Compound & Space group & Functional & Result \\
\hline
Ga$_{2}$AgTi & P4/mmm & HSE06 & unit-cell volume 63.99 Å³; number of formula units Z 1; volume per atom 16.00 Å³ \\
LaFrO$_{2}$ & Pna2$_{1}$ & HSE06 & unit cell volume (16 atoms) 448.5 Å³; volume per atom 28.03 Å³ \\
SnHf$_{2}$Mg & P4/mmm & WC & cell volume (Z = 1) 83.29 Å³ \\
PbBrCl$_{3}$ & I4mm & rev-vdW-DF2 & unit-cell volume (Z = 2) 289.5 Å³ \\
AlHf$_{2}$ & Amm2 & HISS & cell volume V 245.0 Å³; number of atoms in the cell 12 \\
PbAu$_{3}$ & Pm$\bar{3}$m & r2SCAN & volume of the unit cell (Z = 1) 81.48 Å³; volume per atom 20.37 Å³ \\
In$_{5}$GeSe$_{3}$S & Cm & PBEsol & volume of the conventional unit cell (Z = 2) 466.7 Å³ \\
RuCoScP$_{2}$ & I$\bar{4}$m2 & r2SCAN & unit cell volume 136.0 Å³; number of atoms in the cell 10; volume per atom 13.60 Å³ \\